Simulation summary

When rhombohedral Y₃ScO₆ (R-3, No. 148) (biaxially strained by +0.75% in the (10-10) plane) is calculated with HSE06, the calculated smallest direct gap is 6.138 eV, the energy relative to the unstrained cell is 1.207 meV/atom and the mean in-plane stress, positive in tension is 2.024 GPa.
We ran PBEsol on orthorhombic TaCo (Cmcm, No. 63) and found that its electron-phonon coupling constant λ is 0.317 and its electrons' mean free path at 300 K is 7.966 nm.
When rhombohedral Na₂LiSbCl₆ (R3, No. 146) is calculated with r2SCAN+rVV10, the mean Bader basin volume (Na) is 9.2 Å³, the mean Bader basin volume (Li) is 3.9 Å³, the mean Bader basin volume (Sb) is 18.5 Å³ and the mean Bader basin volume (Cl) is 33.0 Å³.
When CaPd3Al (Cm) is calculated with r²SCAN, the interband ε2 (3 eV) is 9.9 and the interband ε2 (5 eV) is 5.2.
When AcF2I (P-3m1) (-0.8% uniaxial strain along [1-100]) is calculated with HSE06+D3(BJ) (remark: without LO-TO splitting), the top optical phonon is 339 cm-1.
When orthorhombic gallium monoxide (Imm2, No. 44) (-0.5% [010] uniaxial strain) is calculated with PBEsol, the lowest optical phonon at the zone centre (negative if imaginary) is 142.5 cm⁻¹, the mean electronic relative permittivity is 4.565 and the long-wavelength refractive index (mean over directions) is 2.136.
When orthorhombic V₅Ag (Cmmm, No. 65) is calculated with r²SCAN, the phonon-limited resistivity at 300 K is 37.4 μΩ cm.
We ran r²SCAN on orthorhombic Ca₃BCNCl₂ (Pnma, No. 62) (at T = 600 K) and found that its lattice thermal conductivity within one 100 nm grain (a) is 0.95 W/(m K), its lattice thermal conductivity within one 100 nm grain (b) is 2.6 W/(m K) and its lattice thermal conductivity within one 100 nm grain (c) is 1.3 W/(m K).